Li$_{2}$PbIn in Fm$\bar{3}$m
functional: PBEsol
unit-cell volume (16 atoms): 321.9 Å³

NaLiTaNbO$_{6}$ in R3
functional: MACE-MPA-0 (machine-learned potential)
unit-cell volume (hexagonal axes): 355.3 Å³
number of formula units Z: 3

Fe15Pd44B in P4/m
functional: r2SCAN
unit-cell volume: 857.4 Å³
number of formula units Z: 1

Ru16AlSi15 in Fm-3m
functional: r2SCAN
unit-cell volume: 1586 Å³
number of formula units Z: 4

TaGa in Cmcm
functional: r2SCAN
unit-cell volume (8 atoms): 129.4 Å³

K$_{2}$SnGeCl$_{6}$ in P4/mmm
functional: PET-MAD-S 1.6 (machine-learned potential)
unit-cell volume (10 atoms): 310.2 Å³

LiAg2TaSe4 in P222
functional: r2SCAN
unit-cell volume: 210.0 Å³
number of atoms in the cell: 8

CrTi$_{2}$N$_{3}$ in Immm
functional: PBEsol
unit-cell volume: 107.9 Å³
number of formula units Z: 2

Pt$_{6}$In in R$\bar{3}$
functional: HSE06
unit-cell volume (hexagonal axes): 333.8 Å³
number of atoms in the cell: 21

iron in I4/mmm
functional: LDA
remark: doubtful
unit-cell volume (2 atoms): 19.33 Å³

Mo3Rh2Ni in P-6m2
functional: OFR2
unit-cell volume (6 atoms): 83.70 Å³

Fe$_{2}$RuAl$_{3}$ in P4/mmm
functional: PET-OMat-S (machine-learned potential)
unit-cell volume: 75.72 Å³
number of formula units Z: 1
volume per atom: 12.62 Å³

rock-salt ZrN in Fm-3m
functional: PBE
unit-cell volume (Z = 4): 98.11 Å³

PbSn$_{2}$Se$_{2}$S in Fmm2
functional: r2SCAN+rVV10
unit-cell volume: 640.3 Å³
number of formula units Z: 4

MgNb$_{6}$O$_{16}$ in P$\bar{1}$
functional: PBEsol
unit-cell volume (Z = 1): 275.8 Å³

NbWB$_{3}$ in Cmcm
functional: r2SCAN
unit-cell volume (Z = 4): 193.2 Å³

Sr2SeH2 in I4/mmm
functional: HSE06
unit-cell volume (Z = 2): 202.7 Å³

CaMgGa$_{3}$ in I$\bar{4}$m2
functional: MS2
unit-cell volume: 205.0 Å³
number of atoms in the cell: 10
volume per atom: 20.50 Å³

SrLa$_{2}$Se$_{2}$F$_{4}$ in I4/mmm
functional: r2SCAN
unit-cell volume: 344.9 Å³
number of formula units Z: 2

BaPbHf$_{2}$O$_{6}$ in Imm2
functional: r2SCAN
unit-cell volume (20 atoms): 289.5 Å³

Hg$_{3}$SeTe$_{2}$ in P3m1
functional: Stillinger-Weber (force field)
unit-cell volume: 190.6 Å³
number of atoms in the cell: 6

LaCo$_{2}$BGe in I4mm
functional: SOGGA
unit-cell volume: 145.7 Å³
number of atoms in the cell: 10

rock salt indium nitride in Fm$\bar{3}$m
functional: r2SCAN
unit-cell volume (Z = 4): 100.9 Å³

BaTiMnAs2O in Pmmm
functional: HISS
remark: doubtful
unit-cell volume: 119.8 Å³
number of formula units Z: 1

Ti$_{3}$Nb$_{3}$Ge$_{4}$ in Amm2
functional: SevenNet-l3i5 (machine-learned potential)
unit-cell volume: 334.5 Å³
number of atoms in the cell: 20
volume per atom: 16.73 Å³

AsSCl in P2$_{1}$/m
functional: vdW-DF3-opt2
unit-cell volume: 138.0 Å³
number of formula units Z: 2

NiIrCu$_{12}$ in P$\bar{1}$
functional: r2SCAN
unit-cell volume: 162.6 Å³
number of formula units Z: 1
volume per atom: 11.61 Å³

InGaPSb in P3m1
functional: PET-OMat-S (machine-learned potential)
unit-cell volume: 113.7 Å³
number of formula units Z: 1

Ag$_{3}$Cu$_{3}$Al$_{2}$ in R$\bar{3}$m
functional: MACE-MPA-0 (machine-learned potential)
unit-cell volume (hexagonal axes): 356.7 Å³
number of atoms in the cell: 24

HfPbGe2O8 in C2/m
functional: PET-OMAD-S (machine-learned potential)
unit-cell volume (Z = 2): 271.3 Å³

B2 RuGa
functional: LDA
unit-cell volume (Z = 1): 26.15 Å³

Pr$_{2}$InN in Cmcm
functional: r2SCAN
unit-cell volume: 376.2 Å³
number of atoms in the cell: 16